formula, symmetry, case, theory, remark, result
orthorhombic Tl5SrTiVS8, "P21212, orthorhombic", -, r²SCAN+rVV10, -, bulk modulus K 33 GPa
hexagonal SiS2, "P6322, hexagonal", -, N12, -, wavenumber of the lowest-lying optical phonon at the Brillouin zone centre (negative if imaginary) -155.7 cm⁻¹; mean electronic dielectric constant ε∞ 4.736; n∞ (orientational average) 2.176; ne − no 0.166
alpha-quartz SiO2, -, fluorine-carbon pair (F_i–C_O), HSE06, C_O–F_i can rearrange into a lower defect; F_i can rearrange into a lower defect, binding energy Eb (isolated defects minus complex) for C_O^{2+} + F_i^{1-} -> (C_O-F_i)^{1+} 4.96 eV; binding energy Eb (isolated defects minus complex) for C_O^{0} + F_i^{0} -> (C_O-F_i)^{0} 4.46 eV; binding energy Eb (isolated defects minus complex) for C_O^{0} + F_i^{1-} -> (C_O-F_i)^{1-} 0.92 eV
cubic LaEuMg4, "F-43m, cubic", (211) face, r²SCAN+rVV10, -, surface energy 0.92 J/m²
Ga2Al5Sb7, R3m, "+2% biaxial strain in the (0001) plane, other dimensions held", PBEsol, -, strain energy per atom 8.935 meV atom⁻¹; ⟨σ∥⟩ (tension positive) 2.387 GPa
monoclinic AgAuSe, "C2/m, monoclinic", -, r²SCAN, -, Ag-site Vzz 7.32 ×10²¹ V/m²; asymmetry parameter η of the Ag EFG tensor 0.56; Se-site Vzz -11.6 ×10²¹ V/m²; asymmetry parameter η of the Se EFG tensor 0.40
BaSi2O2N2, Pbcn, "(110) surface, ending in SiN over O, from the bulk band edges", HSE06, -, surface ionisation energy 5.83 eV
BaVF6, P-1, -, r²SCAN+U, -, magnetic moment per atom 0.12 μ_B/atom
monoclinic Ra2Cu(OH)6, "P21/c, monoclinic", -, r²SCAN, -, E_hull 0.0 meV atom⁻¹; atomization energy per atom 4.10 eV/atom; density 5.89 g/cc; formation energy E_f calculated with spin–orbit coupling (SOC) -1.578 eV/atom
cubic Ca3ZnS4, "P-43m, cubic", -, HSE06, -, theoretical energy gap 3.53 eV
La3NiSiS7, P1, -, r²SCAN, -, single-crystal elastic constant C45 -3.0 GPa; single-crystal elastic constant C46 2.1 GPa; single-crystal elastic constant C56 1.6 GPa
monoclinic Sr(N3)F, "P21/m, monoclinic", -, r²SCAN shifted to the HSE06 gap, -, theoretical absorption onset relative to the band gap 0.33 eV; energy at which direct absorption first reaches 10 per micrometre 6.09 eV; absorption coefficient at 589 nm from direct transitions 0.00 per μm; limiting efficiency of a 0.5-micrometre-thick solar cell based on the direct absorption spectrum 0.0 %
orthorhombic perovskite CaHfS3, -, "chlorine replacing sulfur (Cl_S), 4c site (0.47, 0.25, 0.62), most favorable growth conditions for this defect", r²SCAN with HSE06 band edges, -, energy of defect formation with the Fermi level at the gap centre -0.28 eV
monoclinic C8H8CoN4O2S2, "P21/c, monoclinic", "(001) face, terminated by HO over H, from the bulk band edges", HSE06, -, surface ionisation energy 6.56 eV
hexagonal KTi3Mo10S26, "P-6, hexagonal", -, r²SCAN, -, density 3.38 g/cc; E_hull (compound itself excluded from the hull) 70 meV atom⁻¹; atomization energy per atom 4.77 eV/atom; electronic density of states at the Fermi level N(EF) 0.15 per eV per atom
tetragonal La2NiPt3P4, "P-4m2, tetragonal", -, r²SCAN, -, 5d-projected electron count per Pt site in the occupied bands 8.8; occupied Pt 5d band centre relative to EF -4.50 eV; 3p-projected electron count per P site in the occupied bands 3.6; occupied P 3p band centre relative to EF -4.64 eV
tetragonal TiCoCu, "I4mm, tetragonal", -, r²SCAN, -, magnetic moment per atom 0.24 μ_B/atom
monoclinic Sc6GaTe5, "C2/m, monoclinic", -, r²SCAN+rVV10, -, absorptive part of the interband relative permittivity at 3 eV 8.0; absorptive part of the interband relative permittivity at 5 eV 8.8
Cs2NaInBr6, Fm-3m, -, HSE06, -, theoretical energy gap 3.11 eV
Pt3Si/a-HfO2 interface, -, -, r²SCAN with HSE06 band edges, a learned potential made the glass; doubtful, hole Schottky barrier 3.044 eV
RuSbP, Pmn21, -, r²SCAN+SOC, "The undoped crystal's own electrons and holes change the coefficient by 10 μV/K or more up to 10¹⁸ per cm³ at 300 K, up to 10²⁰ at 600 K and up to 10²⁰ at 900 K, and the second set's often at heavier doping and lower temperature too. Those values hang on the gap, and on giving electrons and holes the same relaxation time. r2SCAN usually makes a gap too narrow. HSE06 gives these bands a gap of 0.61 eV", intrinsic electrical conductivity in the c direction divided by the relaxation time at 300 K 0.026 ×10¹⁸ per Ω m s; intrinsic electrical conductivity in the c direction divided by the relaxation time at 600 K 0.68 ×10¹⁸ per Ω m s; intrinsic electrical conductivity in the c direction divided by the relaxation time at 900 K 2.6 ×10¹⁸ per Ω m s
hexagonal La3AlTiTe7, "P63, hexagonal", -, r²SCAN, -, E_f -1.45 eV/atom
trigonal Ga4AlBP6, "P3m1, trigonal", -, PBEsol, -, bulk modulus K 92 GPa
orthorhombic HfV3N4, "Pmm2, orthorhombic", -, PBEsol, -, wavenumber of the lowest-lying optical phonon at the Brillouin zone centre (negative if imaginary) 181.2 cm⁻¹; electron-phonon coupling strength λ 0.474; mean free path of electrons at 300 K 2.788 nm
PtSeS on WTe2, -, -, r²SCAN+rVV10 with HSE06 band edges, "unreliable, as it has next to no gap; this method failed a lab check: barrier for holes", Ev(WTe2) - Ev(PtSeS) 1.786 eV
hexagonal CdAl3Sb5, "P63/mmc, hexagonal", -, r²SCAN+rVV10, -, magnetic moment per atom 0.00 μ_B/atom
monoclinic Ca2PdAu, "P21/m, monoclinic", -, r²SCAN, -, "bare plasma frequency ωpl 4.18 eV; root-mean-square Fermi velocity 6.75 ×10⁵ m/s; ρ0λ product 20.5 ×10⁻¹⁶ Ω m²; minimum plasma frequency 3.38 eV; ωp,max 4.88 eV; product of bulk resistivity and mean free path (ρ0λ) along the optimal axis 15.7 ×10⁻¹⁶ Ω m²"
Ag2Al2TeS3, C2, -, r²SCAN, -, single-crystal elastic constant C44 24.3 GPa; single-crystal elastic constant C55 17.2 GPa; single-crystal elastic constant C66 25.0 GPa; single-crystal elastic constant C15 -9.7 GPa; single-crystal elastic constant C25 1.2 GPa; single-crystal elastic constant C35 5.0 GPa
bixbyite In2O3, Ia-3, F on O's site next to a vacancy of In, r²SCAN, -, "lowest calculated energy vs. the NN pair (charge -2, separation 3.83 Å) 0.82 eV; lowest calculated energy vs. the NN pair (charge -2, separation 4.03 Å) 0.91 eV; lowest calculated energy vs. the NN pair (charge -2, separation 4.28 Å) 0.89 eV; lowest calculated energy vs. the NN pair (charge -2, separation 4.3 Å) 0.92 eV; lowest calculated energy vs. the NN pair (charge -2, separation 4.31 Å) 0.76 eV; lowest calculated energy vs. the NN pair (charge -2, separation 4.34 Å) 0.80 eV"
amorphous As22Ga18S60, -, -, r²SCAN+rVV10, a learned potential made the glass, density 3.19 g/cc
Ti4FeRh5, P4/mmm, -, r²SCAN, -, absorptive part of the interband relative permittivity at 3 eV 23; absorptive part of the interband relative permittivity at 5 eV 11
tetragonal Si2BAs, "I-42d, tetragonal", hole-type charge carriers, HSE06+SOC, -, thermoelectric power at 600 K and a carrier density of 1e+18 cm⁻³ 543 μV K⁻¹; thermoelectric power at 600 K and a carrier density of 1e+19 cm⁻³ 382 μV K⁻¹; thermoelectric power at 600 K and a carrier density of 1e+20 cm⁻³ 206 μV K⁻¹; thermoelectric power at 600 K and a carrier density of 1e+21 cm⁻³ 78 μV K⁻¹